Calculated properties

W2O5 (space group P2/m) was studied in r²SCAN+U, where its cell volume equals 188.3 Å³ and its number of formula units Z equals 2.
titanium(IV) selenide (space group P21/c, monoclinic) was studied in GFN1-xTB (tight binding), where its cell volume (12 atoms) equals 234.7 Å³.
Within r2SCAN, Al2MgMnO6 (space group R3, rhombohedral) is found to have a cell volume (hexagonal axes, 30 atoms) of 269.4 Å³.
Fe2MnNiO6 (space group R3, rhombohedral) was studied in PBE, where its cell volume (hexagonal axes) equals 294.0 Å³, its number of formula units Z equals 3 and its volume per atom equals 9.800 Å³.
Within r²SCAN+rVV10, GeAs (space group I4mm) is found to have a cell volume of 80.44 Å³, a number of atoms in the cell of 4 and a volume per atom of 20.11 Å³.
Within r²SCAN+SOC, RhW (space group Pmma, orthorhombic) is found to have a cell volume (4 atoms) of 58.49 Å³.
GeIn2S (space group I-42d, tetragonal) was studied in r2SCAN, where its cell volume equals 444.8 Å³, its number of formula units Z equals 4 and its volume per atom equals 27.80 Å³.
Within r2SCAN, stannite-type copper cobalt germanium sulfide is found to have a cell volume of 290.2 Å³ and a number of atoms in the cell of 16.
Within r2SCAN, SeZr (space group P4/nmm, tetragonal) is found to have a cell volume of 83.45 Å³ and a number of atoms in the cell of 4.
hafnium(IV) carbide (space group I4/mmm, tetragonal) was studied in PBEsol, where its cell volume (4 atoms) equals 48.83 Å³ and its volume per atom equals 12.21 Å³.
Within r²SCAN+SOC, GaInLaY (space group P4mm, tetragonal) is found to have a cell volume (4 atoms) of 106.6 Å³ and a volume per atom of 26.65 Å³.
Within PET-OMat-S (machine-learned potential), ordered Sn0.75Ge0.25 (space group P3m1, trigonal) is found to have a cell volume (4 atoms) of 133.8 Å³ and a volume per atom of 33.44 Å³.
Within r²SCAN+rVV10, In5Mg3Pd4 (space group P-43m, cubic) is found to have a cell volume (Z = 1) of 251.8 Å³.
HfN3NbTa (space group P21/m, monoclinic) was studied in PBEsol, where its cell volume (12 atoms) equals 129.8 Å³.
KNa3Ge12P12 (space group P4/m) was studied in r²SCAN+rVV10, where its cell volume equals 626.4 Å³, its number of atoms in the cell equals 28 and its volume per atom equals 22.37 Å³.
Within PBE, GaMnV2 (space group F-43m, cubic) is found to have a cell volume (16 atoms) of 208.5 Å³.
Pt2Cu7 (space group Cmcm) was studied in r2SCAN, where its cell volume equals 446.0 Å³, its number of atoms in the cell equals 36 and its volume per atom equals 12.39 Å³.
rubidium hexafluoroscandate (space group Fm-3m, cubic) was studied in r2SCAN, where its cell volume equals 792.6 Å³ and its number of formula units Z equals 4.
Ge2NiPdPt2 (space group P3m1, trigonal) was studied in N12, where its cell volume equals 87.18 Å³, its number of formula units Z equals 1 and its volume per atom equals 14.53 Å³.
Within HSE06, Na2SrP4O12 (space group C2) is found to have a cell volume (38 atoms) of 592.0 Å³.
Within PBEsol, CoLa2O12Sr2W2 (space group R-3m, rhombohedral) is found to have a cell volume (hexagonal axes) of 706.3 Å³, a number of formula units Z of 3 and a volume per atom of 12.39 Å³.
Br2GeIRb (space group P4/mmm, tetragonal) was studied in PBE+D3(BJ)-ATM, where its cell volume equals 176.6 Å³ and its number of atoms in the cell equals 5.
Al2Hf6NP (space group C2/m, monoclinic) was studied in HSE06, where its cell volume (20 atoms) equals 364.6 Å³.
Within PBEsol, HfSi4TaTi2 (space group Pmmm, orthorhombic) is found to have a cell volume of 122.4 Å³ and a number of atoms in the cell of 8.
O6SeTe (space group R-3, rhombohedral) was studied in r2SCAN, where its cell volume (hexagonal axes) equals 250.6 Å³ and its number of atoms in the cell equals 24.
GeMg2Ni4O8 (space group I4/mmm, tetragonal) was studied in r²SCAN+U, where its cell volume equals 291.3 Å³ and its number of atoms in the cell equals 30.
Within r2SCAN, CuF8Mg2Sr (space group Cmmm, orthorhombic) is found to have a cell volume (Z = 2) of 311.8 Å³ and a volume per atom of 12.99 Å³.
Within r²SCAN+rVV10, F7LaV (space group Pmmn, orthorhombic) is found to have a cell volume of 225.9 Å³ and a number of formula units Z of 2.
Within SevenNet-0 (machine-learned potential), F6TlU (space group R-3, rhombohedral) is found to have a cell volume (hexagonal axes, Z = 3) of 453.2 Å³.
Within r²SCANh, AlVO4 (space group F-43m) is found to have a cell volume (Z = 4) of 499.2 Å³ and a volume per atom of 20.80 Å³.
Within r²SCAN+rVV10, BaSe4Ta2 (space group Pbcm, orthorhombic) is found to have a cell volume of 692.7 Å³ and a number of atoms in the cell of 28.
rock-salt magnesium selenide (space group Fm-3m, cubic) was studied in PET-OMAD-S (machine-learned potential), where its cell volume (8 atoms) equals 161.6 Å³.